Simulation summary

When electrons in KC3O3 (space group Fddd) is calculated with r2SCAN + SOC (remark: The undoped crystal's own electrons and holes change the coefficient by 10 μV/K or more up to 10¹⁸ per cm³ at 900 K, and the second set's often at heavier doping and lower temperature too. Those values hang on the gap, and on giving electrons and holes the same relaxation time. r2SCAN usually makes a gap too narrow. HSE06 gives these bands a gap of 1.79 eV), the thermopower at 300 K for a doping level of 1e+18 cm⁻³ is -704 uV/K, the thermopower at 300 K for a doping level of 1e+19 cm⁻³ is -506 uV/K, the thermopower at 300 K for a doping level of 1e+20 cm⁻³ is -310 uV/K and the thermopower at 300 K for a doping level of 1e+21 cm⁻³ is -126 uV/K.

We ran PBEsol on Sc4SbTe4 (space group I4/m) (on the lattice of Sc4AsTe4) and found that its calculated electronic band gap is 0.00 eV.

When Ba₂CaCuF₁₄Mo₂ (space group C2/c, monoclinic) is calculated with r2SCAN+U, the m*_h,b is 43 m_e and the a-axis hole effective mass is 48 m_e.

We ran r2SCAN on Al₂O₄Zn spinel and found that its dE_g/dT due to thermal expansion at 300 K is -0.14 meV/K, its thermal-expansion term of the zero-point band-gap renormalisation is -72 meV and its ΔE_g(300 K) from thermal expansion (incl. zero-point) is -90 meV.

When AgAuLaPd (space group R3m, rhombohedral) is calculated with r2SCAN, the CIELAB lightness L* is 75, the a* value is 3, the b* coordinate in CIELAB colour space is 2 and the metric chroma C*_ab is 3.

When CuAl2-type FeGe₂ (at T = 600 K) is calculated with r2SCAN (remark: metallic, and in good metals electrons carry most of the heat; by PBEsol, their part is 16 W/(m K) at 300 K; the lattice part leaves out scattering by electrons, so may be too high), the κ_L along a is 3.8 W m-1 K-1, the κ_L,b is 3.8 W m-1 K-1 and the LTC along the c-axis is 4.3 W m-1 K-1.

We ran HSE06 on a neutral niobium-on-zirconium antisite defect (NbZr) (site 4 of 4) in N₆NbTiZr₄ (space group P3m1, trigonal) (periodic cell with 48 atoms) (remark: doubtful: the cells may differ in a second way, such as a distortion that only some of them made, so their differences needn't come from the stated change) and found that its DOS within ~0.4 eV of E_F is 0.292 states/eV per atom.

We ran PBE0 on the nitrogen–tantalum complex (NO–TaSn) in rutile O₂Sn and found that its binding energy of the complex for N(O)× + Ta(Sn)• → (N(O)–Ta(Sn))• (> 0 is attractive) is -0.17 eV and its binding energy of the complex for N(O)′ + Ta(Sn)• → (N(O)–Ta(Sn))× (> 0 is attractive) is 0.78 eV.

When Cu₃La₂Ru (space group Cm, monoclinic) is calculated with r2SCAN (remark: metallic, and in good metals electrons carry most of the heat), the K/μ is 4.29, the longitudinal sound velocity v_L is 3.29 km/s, the transverse elastic wave velocity v_t is 1.39 km/s, the v_m is 1.57 km/s, the T_D is 173 K and the minimum phonon thermal conductivity is 0.46 W m-1 K-1.

When TiSe2 (space group P63mc) (+1.6% biaxial strain in the (0001) plane) is calculated with rVV10, the lowest zone-centre optic mode frequency (negative when imaginary) is 20.54 cm-1.

When stumpflite (PtSb) is calculated with r2SCAN, the root mean square atomic displacement (Pt, ∥ c, 298 K) is 0.079 Å, the rms thermal displacement of Pt atoms normal to the c axis at 298 K is 0.112 Å, the root mean square atomic displacement (Sb, ∥ c, 298 K) is 0.097 Å and the rms thermal displacement of Sb atoms normal to the c axis at 298 K is 0.085 Å.

We ran r2SCAN on Au₃CuZn (space group C2/c, monoclinic) and found that its calculated electronic band gap is 0.00 eV.

When FeMn₃Ni₄ (space group P4/mmm, tetragonal) is calculated with HSE06 (remark: doubtful: it includes the strain energy of another functional's geometry), the ΔE_f is -0.24 eV per atom.

We ran HSE06 on a strontium dopant on a silver site (SrAg) in Ag₂Al₂Se₃Te (space group C2, monoclinic) and found that its transition level ε(0/1+) measured from the VBM is 2.16 eV and its transition level ε(0/1+) measured down from the CBM is 0.03 eV.

We ran r2SCAN+rVV10 with HSE06 band edges on CuNbO₃(021) contacted by HoRh(111) (remark: this method failed a lab check: a barrier's change between two metals on one substrate; 4f levels left out) and found that its n-type Schottky barrier is 0.318 eV and its p-type Schottky barrier is 1.92 eV.

When Cr₄CuMgSe₈ (space group F-43m, cubic) (at T = 300 K) is calculated with r2SCAN, the upper cut-off frequency enclosing 50% of the integrated spectral thermal conductivity κ(ω) for 100 nm grains is 54 cm-1 and the upper cut-off frequency enclosing 90% of the integrated spectral thermal conductivity κ(ω) for 100 nm grains is 117 cm-1.